1. IrPTe in P2_13: r²SCAN per-atom electron population of the occupied Te(5p) states 3.9, Te 5p-band center vs. VBM (occupied states) -3.94 eV
2. aktashite (Cu6Hg3As4S12): r²SCAN per-atom electron population of the occupied Cu(3d) states 9.7, Cu 3d-band center vs. VBM (occupied states) -2.15 eV, per-atom electron population of the occupied Hg(5d) states 9.9, Hg 5d-band center vs. VBM (occupied states) -7.57 eV, per-atom electron population of the occupied As(4s) states 1.8, As 4s-band center vs. VBM (occupied states) -11.33 eV
3. Sr6YSc(BO3)6 in R-3: r²SCAN per-atom electron population of the occupied Y(4d) states 1.1, Y 4d-band center vs. VBM (occupied states) -3.04 eV, per-atom electron population of the occupied Sc(3d) states 1.2, Sc 3d-band center vs. VBM (occupied states) -3.24 eV, per-atom electron population of the occupied B(2p) states 1.0, B 2p-band center vs. VBM (occupied states) -4.04 eV
4. Y(OH)Se in P2_1/m: r²SCAN per-atom electron population of the occupied Se(4p) states 4.8, Se 4p-band center vs. VBM (occupied states) -1.61 eV
5. NaBi2PaS6 in R3: r²SCAN+rVV10 per-atom electron population of the occupied Bi(6s) states 1.9, Bi 6s-band center vs. VBM (occupied states) -9.81 eV, per-atom electron population of the occupied Bi(6p) states 2.1, per-atom electron population of the occupied Pa(6d) states 2.7, per-atom electron population of the occupied Pa(5f) states 1.7, Pa 5f-band center vs. VBM (occupied states) -1.24 eV
6. Ca4AsAt5 in C2/m: r²SCAN+rVV10 per-atom electron population of the occupied As(4s) states 1.8, As 4s-band center vs. VBM (occupied states) -8.87 eV, per-atom electron population of the occupied As(4p) states 5.0, As 4p-band center vs. VBM (occupied states) -0.61 eV, per-atom electron population of the occupied At(6p) states 5.7, At 6p-band center vs. VBM (occupied states) -2.23 eV
7. Fe3F8·2H2O in P-1: r²SCAN+U per-atom electron population of the occupied F(2p) states 5.7, F 2p-band center vs. VBM (occupied states) -5.38 eV
8. Y2InAl2 in P4/mbm: r²SCAN per-atom electron population of the occupied Y(4d) states 2.1, occupied Y 4d band center relative to the Fermi level -1.63 eV, per-atom electron population of the occupied In(5s) states 1.0, occupied In 5s band center relative to the Fermi level -6.19 eV, per-atom electron population of the occupied In(5p) states 2.3, occupied In 5p band center relative to the Fermi level -2.56 eV
9. CaAuAl4 in Cmcm: r²SCAN per-atom electron population of the occupied Au(5d) states 9.5, occupied Au 5d band center relative to the Fermi level -6.49 eV, per-atom electron population of the occupied Al(3p) states 2.4, occupied Al 3p band center relative to the Fermi level -3.50 eV
10. La2Pd3Ga4Sn in P-4m2: r²SCAN per-atom electron population of the occupied La(5d) states 2.0, occupied La 5d band center relative to the Fermi level -2.32 eV, per-atom electron population of the occupied La(4f) states 0.2, occupied La 4f band center relative to the Fermi level -1.72 eV, per-atom electron population of the occupied Pd(4d) states 9.2, occupied Pd 4d band center relative to the Fermi level -3.34 eV
11. Sc2MoRu5B2 in P4/mbm: r²SCAN per-atom electron population of the occupied Sc(3d) states 1.8, occupied Sc 3d band center relative to the Fermi level -2.17 eV, per-atom electron population of the occupied Mo(4d) states 5.0, occupied Mo 4d band center relative to the Fermi level -3.22 eV, per-atom electron population of the occupied Ru(4d) states 7.3, occupied Ru 4d band center relative to the Fermi level -2.60 eV
12. CrSeS in P21/m: r²SCAN+rVV10 per-atom electron population of the occupied Cr(3d) states 4.8, occupied Cr 3d band center relative to the Fermi level -2.26 eV, per-atom electron population of the occupied Se(4p) states 4.3, occupied Se 4p band center relative to the Fermi level -2.64 eV, per-atom electron population of the occupied S(3p) states 4.5, occupied S 3p band center relative to the Fermi level -3.17 eV
13. K2SnSi6O15 in P-1: r²SCAN per-atom electron population of the occupied K(3p) states 6.0, K 3p-band center vs. VBM (occupied states) -11.09 eV, per-atom electron population of the occupied Sn(5s) states 0.6, Sn 5s-band center vs. VBM (occupied states) -6.78 eV, per-atom electron population of the occupied Sn(5p) states 0.9, Sn 5p-band center vs. VBM (occupied states) -4.17 eV
14. Co3NiSi4 in R3: r²SCAN per-atom electron population of the occupied Co(3d) states 8.1, occupied Co 3d band center relative to the Fermi level -2.61 eV, per-atom electron population of the occupied Ni(3d) states 8.9, occupied Ni 3d band center relative to the Fermi level -3.31 eV, per-atom electron population of the occupied Si(3p) states 2.9, occupied Si 3p band center relative to the Fermi level -5.88 eV
15. Ag6ZnSn in P-1: r²SCAN per-atom electron population of the occupied Sn(5p) states 3.2, occupied Sn 5p band center relative to the Fermi level -3.23 eV
16. MnTi3V2(PO4)6 in R3: r²SCAN+U per-atom electron population of the occupied P(3p) states 1.0, P 3p-band center vs. VBM (occupied states) -7.46 eV, per-atom electron population of the occupied O(2p) states 5.0, O 2p-band center vs. VBM (occupied states) -5.24 eV